{"compound": "amorphous HfSiO₄ with a PtY overlayer", "method": "r2SCAN with HSE06 band edges", "remark": "a learned potential made the glass; doubtful", "barrier height Φ_Bp [eV]": 5.11}
{"compound": "Sc(10-10)/1L BiOCl junction", "method": "r2SCAN+rVV10 with HSE06 band edges", "remark": "the sheet didn't stay whole; this method failed a lab check: a barrier's change between two contacts, against spectra", "barrier height Φ_Bp [eV]": 2.75}
{"compound": "amorphous ZrO₂ with a Ti₃Mn overlayer", "method": "r2SCAN with HSE06 band edges", "remark": "a learned potential made the glass; doubtful", "barrier height Φ_Bp [eV]": 4.12}
{"compound": "amorphous Nb₀.₉Si₀.₁O₂.₄₅/4H-SiC insulator-semiconductor interface", "method": "r2SCAN with hybrid band edges", "remark": "a learned potential made the glass", "hole tunneling barrier [eV]": 2.51}
{"compound": "I4₁md NbAs(103)/R3c BiAlO₃(11-20) interface", "method": "r2SCAN+rVV10 with HSE06 band edges", "remark": "this method failed a lab check: a barrier's change between two metals on one substrate", "barrier height Φ_Bp [eV]": 2.53}
{"compound": "amorphous Hf0.7Sc0.3O1.85 on GaN", "method": "r2SCAN with hybrid band edges", "remark": "a learned potential made the glass", "hole tunneling barrier [eV]": 1.11}
{"compound": "amorphous ZrO₂ with a crystalline MoTi overlayer", "method": "r2SCAN with HSE06 band edges", "remark": "a learned potential made the glass; doubtful", "barrier height Φ_Bp [eV]": 4.185}
{"compound": "crystalline Ti3Zn on amorphous ZrO2 with 2 O/nm² between them", "method": "r2SCAN with HSE06 band edges", "remark": "a learned potential made the glass; doubtful", "barrier height Φ_Bp [eV]": 4.207}
{"compound": "crystalline Au3W on amorphous ZrO2 with 2 O/nm² between them", "method": "r2SCAN with HSE06 band edges", "remark": "a learned potential made the glass; doubtful", "barrier height Φ_Bp [eV]": 3.062}
{"compound": "amorphous Y₀.₉Si₀.₁O₁.₅₅/GaN insulator-semiconductor interface", "method": "r2SCAN with hybrid band edges", "remark": "a learned potential made the glass", "hole tunneling barrier [eV]": 1.28}
{"compound": "amorphous ZrO₂ with a crystalline HfN overlayer, with 2 interfacial O atoms per nm²", "method": "r2SCAN with HSE06 band edges", "remark": "a learned potential made the glass; doubtful", "barrier height Φ_Bp [eV]": 4.318}
{"compound": "Pnnm PtGe₂(010)/Pnma CsPbBr₃(010) interface", "method": "r2SCAN+rVV10 with HSE06 band edges", "remark": "this method failed a lab check: a barrier's change between two metals on one substrate", "barrier height Φ_Bp [eV]": 0.86}